DFT results

1. CoFeC2N6H12S4 (space group P1, No. 1): DFT-HSE06 theoretical VBM–CBM gap 1.7 eV
2. VO2 (vanadium dioxide) (space group P-1, No. 2): DFT-HSE06 theoretical VBM–CBM gap 2.2 eV; vs experiment: VO2 (P21/c): band gap = 0.7 eV (300 K)
3. ordered Mg0.8Zn0.2Se (space group R3m, No. 160): G0W0 with spin-orbit coupling theoretical VBM–CBM gap 3.5 eV
4. Ge8PbSi3 (space group P3m1, No. 156), at a pressure of 4 GPa: DFT-PBEsol theoretical VBM–CBM gap 0.0 eV
5. Ag2FeSnS4 (space group Fmm2): rSCAN theoretical VBM–CBM gap 0.3 eV
6. rhombohedral CuLaO3, +1% (0001) biaxial strain: PBEsol+DMFT theoretical VBM–CBM gap 0.0 eV
7. CrSCl (chromium sulfide chloride) (space group R3m, No. 160): r2SCAN+rVV10 theoretical VBM–CBM gap 1.8 eV
8. Al2CS (space group I-42d, No. 122), (110) face, 8.9 Å thick layer: HISS theoretical VBM–CBM gap 2.1 eV
9. CoSi2 (space group C2/m): HSE03 theoretical VBM–CBM gap 0.0 eV
10. η-Ti3N2 (space group R-3m), at 4.5 GPa: DFT-HSE06 theoretical VBM–CBM gap 0.0 eV
11. InxGa1−xP (x = 0.369) (space group F-43m, No. 216), random substitutional alloy: DFT-HSE06 theoretical VBM–CBM gap 2.2 eV
12. ordered Mg0.2Hg0.8Se0.8Te0.2 (space group I-4m2, No. 119), +3.6% (001) biaxial strain: WC theoretical VBM–CBM gap 0.0 eV
13. HfMgO6W (space group P4_2nm, No. 102): DFT-HSE06 theoretical VBM–CBM gap 4.0 eV
14. Ga7As4Sb3 (space group R3m), at 8 GPa: DFT-PBEsol theoretical VBM–CBM gap 0.0 eV
15. Cs3H2I3 (space group P-1): r2SCAN+rVV10 theoretical VBM–CBM gap 4.4 eV
16. IrO6Ru2 (space group P-3m1, No. 164): HSEsol+SOC theoretical VBM–CBM gap 0.0 eV
17. ordered HfAuIn0.5Ga0.5 (space group P-4m2, No. 115): HSE12 theoretical VBM–CBM gap 0.8 eV
18. CF2SmTb (space group P3m1, No. 156): DFT-HSE06 (remark: 4f levels left out) theoretical VBM–CBM gap 1.8 eV
19. Ho2SiO5 (holmium monosilicate) (space group P2_1/c, No. 14): DFT-r2SCAN (remark: 4f levels left out) theoretical VBM–CBM gap 5.4 eV
20. Hf2NbSe2Te4 (space group P3m1, No. 156), +4.5% (0001) biaxial strain: DFT (LDA) theoretical VBM–CBM gap 0.0 eV
21. Se3Sr (space group P4/n, No. 85): DFT-HSE06 theoretical VBM–CBM gap 2.0 eV
22. ordered Ba0.25Sr0.75Se0.25Te0.75 (space group Amm2, No. 38), -2% (010) biaxial strain: DFT-r2SCAN theoretical VBM–CBM gap 2.0 eV
23. NbRb2S3 (space group P-1, No. 2): DFT-HSE06 theoretical VBM–CBM gap 1.9 eV
24. C4NZr5 (space group Immm, No. 71), (001) face, 16.4 Å thick layer: DFT-HSE06 theoretical VBM–CBM gap 0.0 eV